{"compound": "cubic scandium fluoride (110)/trigonal SrZn₂As₂(0001) interface", "method": "r2SCAN+rVV10", "work per unit area to separate the interface into two free surfaces [J m⁻²]": 0.519, "smallest cross-interface atomic separation [Å]": 1.99, "interface dipole [eV]": 1.94}
{"compound": "cubic boron arsenide (110)/orthorhombic barium germanate (001) interface", "method": "r2SCAN+rVV10", "work per unit area to separate the interface into two free surfaces [J m⁻²]": 0.61, "smallest cross-interface atomic separation [Å]": 1.45, "interface dipole [eV]": 2.10}
{"compound": "Ta(110) on ZrO2(110) (polar orthorhombic hafnia structure)", "method": "r2SCAN+rVV10", "remark": "this method failed a lab check: a work of adhesion's change between two substrates", "reversible work per unit area to separate the interface into two free surfaces [J m⁻²]": 2.37, "adhesion work (no more than twice the surface energy of the metal) [J m⁻²]": 2.37, "Young–Dupré contact angle [°]": 100}
{"compound": "tetragonal barium peroxide (001)/hexagonal molybdenum disulfide (0001) interface", "method": "r2SCAN+rVV10", "work per unit area to separate the interface into two free surfaces [J m⁻²]": 0.40, "smallest cross-interface atomic separation [Å]": 2.97, "interface dipole [eV]": -0.45}
{"compound": "orthorhombic nickel monosilicide (111)/orthorhombic strontium zinc oxide (100) interface", "method": "r2SCAN+rVV10", "remark": "this method failed a lab check: work of separation", "work per unit area to separate the interface into two free surfaces [J m⁻²]": 1.66}
{"compound": "rhombohedral molybdenum disulfide (0001)/orthorhombic cesium peroxide (010) interface", "method": "r2SCAN+rVV10", "work per unit area to separate the interface into two free surfaces [J m⁻²]": 0.45, "smallest cross-interface atomic separation [Å]": 3.28, "interface dipole [eV]": 2.45}
{"compound": "rhombohedral KLaO₂(0001)/X₁-La₂SiO₅(10-1) interface", "method": "r2SCAN+rVV10", "work per unit area to separate the interface into two free surfaces [J m⁻²]": 0.21, "smallest cross-interface atomic separation [Å]": 2.67, "interface dipole [eV]": -0.46}
{"compound": "CuZn(110) on NiSi2(110) (fluorite structure)", "method": "r2SCAN+rVV10", "reversible work per unit area to separate the interface into two free surfaces [J m⁻²]": 2.32, "adhesion work (no more than twice the surface energy of the metal) [J m⁻²]": 2.32, "Young–Dupré contact angle [°]": 64, "metal–substrate distance [Å]": 2.01}
{"compound": "Pm-3m ZrRu(100) on P-6m2 MoP(10-10)", "method": "r2SCAN+rVV10", "work per unit area to separate the interface into two free surfaces [J m⁻²]": 4.94, "smallest cross-interface atomic separation [Å]": 2.62, "work function difference (ZrRu minus MoP) [eV]": -1.19}
{"compound": "orthorhombic lead zirconate (001)/tetragonal InGaP₂(100) [zincblende (110)] interface", "method": "r2SCAN+rVV10", "work per unit area to separate the interface into two free surfaces [J m⁻²]": 0.850, "smallest cross-interface atomic separation [Å]": 2.23, "interface dipole [eV]": -1.48}
{"compound": "tetragonal copper aluminum disulfide (103)/monoclinic Y₂MoO₆(110) interface", "method": "r2SCAN+rVV10", "work per unit area to separate the interface into two free surfaces [J m⁻²]": 1.15, "smallest cross-interface atomic separation [Å]": 1.80, "interface dipole [eV]": 0.49}
{"compound": "trigonal platinum diselenide (0001)/tetragonal AlInAs₂(100) [zincblende (110)] interface", "method": "r2SCAN+rVV10", "remark": "this method failed a lab check: work of separation", "work per unit area to separate the interface into two free surfaces [J m⁻²]": 0.31}
{"compound": "I-42d CuAlS2(110) on F-43m BN(110)", "method": "r2SCAN+rVV10", "work per unit area to separate the interface into two free surfaces [J m⁻²]": 0.952, "smallest cross-interface atomic separation [Å]": 1.92, "interface dipole [eV]": -0.191}
{"compound": "monoclinic CuAl(11-2)/cubic rubidium iodide (110) interface, coincidence cell 3", "method": "r2SCAN+rVV10", "remark": "this method failed a lab check: work of separation", "work per unit area to separate the interface into two free surfaces [J m⁻²]": 0.376}
{"compound": "orthorhombic strontium bismuth tantalate (100)/trigonal CaMg₂Bi₂(0001) interface", "method": "r2SCAN+rVV10", "work per unit area to separate the interface into two free surfaces [J m⁻²]": 1.37, "smallest cross-interface atomic separation [Å]": 1.95}
{"compound": "cubic YbHg(111)/trigonal BaMg₂P₂(0001) interface", "method": "r2SCAN+rVV10", "remark": "this method failed a lab check: work of separation", "work per unit area to separate the interface into two free surfaces [J m⁻²]": 1.01}
{"compound": "I41/amd Sn(110) on Pnma SnS(100)", "method": "r2SCAN+rVV10", "remark": "this method failed a lab check: work of separation", "work per unit area to separate the interface into two free surfaces [J m⁻²]": 0.44}
{"compound": "cubic beryllium sulfide (110)/cubic lithium chloride (100) interface", "method": "r2SCAN+rVV10", "work per unit area to separate the interface into two free surfaces [J m⁻²]": 0.186, "smallest cross-interface atomic separation [Å]": 2.19, "interface dipole [eV]": 0.731}
{"compound": "cubic zirconia(111)/cubic indium antimonide (111)A interface", "method": "r2SCAN+rVV10", "work per unit area to separate the interface into two free surfaces [J m⁻²]": 0.359, "smallest cross-interface atomic separation [Å]": 2.69}
{"compound": "interface between scandium trialuminide (111) and beryllium oxide (11−20)", "method": "r2SCAN+rVV10", "remark": "this method failed a lab check: a work of adhesion's change between two substrates", "reversible work per unit area to separate the interface into two free surfaces [J m⁻²]": 0.440, "adhesion work (no more than twice the surface energy of the metal) [J m⁻²]": 0.441, "Young–Dupré contact angle [°]": 135}
{"compound": "tetragonal copper gallium diselenide (110)/orthorhombic barium titanate (010) interface", "method": "r2SCAN+rVV10", "work per unit area to separate the interface into two free surfaces [J m⁻²]": 1.04, "smallest cross-interface atomic separation [Å]": 1.89, "interface dipole [eV]": 1.58}
{"compound": "fcc copper(110)/cubic boron phosphide (110) interface", "method": "r2SCAN+rVV10", "remark": "this method failed a lab check: work of separation", "work per unit area to separate the interface into two free surfaces [J m⁻²]": 2.35}
{"compound": "rock-salt lithium fluoride (100)/rhombohedral indium monoselenide (0001) interface", "method": "r2SCAN+rVV10", "work per unit area to separate the interface into two free surfaces [J m⁻²]": 0.20, "smallest cross-interface atomic separation [Å]": 3.10, "interface dipole [eV]": 0.19}
{"compound": "R-3m RbErO2(10-11) on Pm-3m CsPbCl3(110)", "method": "r2SCAN+rVV10", "work per unit area to separate the interface into two free surfaces [J m⁻²]": 0.85, "smallest cross-interface atomic separation [Å]": 2.20, "interface dipole [eV]": -2.26}
{"compound": "interface between palladium(111) and osmium dioxide (110)", "method": "r2SCAN+rVV10", "reversible work per unit area to separate the interface into two free surfaces [J m⁻²]": 1.97, "adhesion work (no more than twice the surface energy of the metal) [J m⁻²]": 1.97, "Young–Dupré contact angle [°]": 88, "metal–substrate distance [Å]": 1.71}
{"compound": "orthorhombic lithium triborate (210)/Ruddlesden-Popper Ca₃Ti₂O₇(100) interface", "method": "r2SCAN+rVV10", "work per unit area to separate the interface into two free surfaces [J m⁻²]": 1.19, "smallest cross-interface atomic separation [Å]": 1.38, "interface dipole [eV]": 1.84}
{"compound": "hexagonal tungsten carbide (11-20)/trigonal palladium thiophosphate (0001) interface", "method": "r2SCAN+rVV10", "remark": "this method failed a lab check: work of separation", "work per unit area to separate the interface into two free surfaces [J m⁻²]": 1.53}
{"compound": "cubic zinc sulfide (110)/defect chalcopyrite zinc aluminum selenide (100) interface", "method": "r2SCAN+rVV10", "work per unit area to separate the interface into two free surfaces [J m⁻²]": 0.220, "smallest cross-interface atomic separation [Å]": 2.39, "interface dipole [eV]": -0.589}
{"compound": "interface between rhodium(111) and MoN-terminated molybdenum mononitride (11−20)", "method": "r2SCAN+rVV10", "reversible work per unit area to separate the interface into two free surfaces [J m⁻²]": 4.02, "adhesion work (no more than twice the surface energy of the metal) [J m⁻²]": 4.02, "Young–Dupré contact angle [°]": 59.5, "metal–substrate distance [Å]": 2.00}
{"compound": "cubic gallium arsenide (110)/cubic rubidium sulfide (110) interface, coincidence cell 2", "method": "r2SCAN+rVV10", "work per unit area to separate the interface into two free surfaces [J m⁻²]": 0.475, "smallest cross-interface atomic separation [Å]": 2.30, "interface dipole [eV]": 2.38}
{"compound": "monoclinic zirconium trisulfide (001)/rhombohedral bismuth telluride (0001) interface", "method": "r2SCAN+rVV10", "work per unit area to separate the interface into two free surfaces [J m⁻²]": 0.279, "smallest cross-interface atomic separation [Å]": 3.75, "interface dipole [eV]": -0.0359}
{"compound": "R-3m SrNiF6(11-20) on P63/mmc WSe2(0001)", "method": "r2SCAN+rVV10", "work per unit area to separate the interface into two free surfaces [J m⁻²]": 0.394, "smallest cross-interface atomic separation [Å]": 2.80, "interface dipole [eV]": 2.42}